DFT results

* cubic titanium trihydride [Fm-3m, #225]: DFT-r2SCAN cell volume V (Z = 4) 89.76 Å³, volume per atom 5.610 Å³
* tetragonal BaCaMoWO8 [I-4, #82]: DFT-PBEsol conventional cell volume 351.9 Å³, number of formula units Z 2, volume per atom 14.66 Å³
* tetragonal RhCu2 [I4/mmm, #139]: PET-MAD-S 1.6 (machine-learned potential) volume of the conventional unit cell (Z = 2) 74.09 Å³
* rhombohedral ordered PbSe0.5Te0.5 [R-3m, #166]: DFT-PBE volume of the conventional unit cell (hexagonal axes) 389.3 Å³, number of atoms in the cell 12
* cubic tin(IV) hydride [Fd-3m, #227]: rev-vdW-DF2 volume of the unit cell (Z = 8) 460.8 Å³, volume per atom 11.52 Å³
* Ga2Al2As3Sb [R3m]: MS2 volume of the unit cell (hexagonal axes) 583.3 Å³, number of formula units Z 3, volume per atom 24.30 Å³
* tetragonal barium titanium selenide [P4mm, #99]: DFT-r2SCAN unit cell volume (5 atoms) 130.8 Å³, volume per atom 26.17 Å³
* tetragonal NbCoSi [P4/nmm, #129]: rMS-RPBEl cell volume V (Z = 2) 80.16 Å³
* tetragonal AlAsS4 [I-4, #82]: DFT-PBEsol cell volume (12 atoms) 279.5 Å³
* Tl2SrS2 [R-3m]: rev-vdW-DF2 volume of the unit cell (hexagonal axes, 15 atoms) 443.0 Å³
* tetragonal AgYOS [P4/nmm, #129]: r²SCAN+rVV10 unit cell volume 135.0 Å³, number of atoms in the cell 8, volume per atom 16.87 Å³
* zinc-blende ZnS [F-43m]: PET-OMat-S+D3(BJ) (machine-learned potential) unit-cell volume 155.7 Å³, number of formula units Z 4